Within DFT-r2SCAN, CdHf4C3 (P6_3/mmc) is found to have a total magnetic moment of 0.00 μB per formula unit.
Sc3ZrN3 (Cm) was studied in DFT-r2SCAN, where its total magnetic moment equals 0.00 μB per formula unit.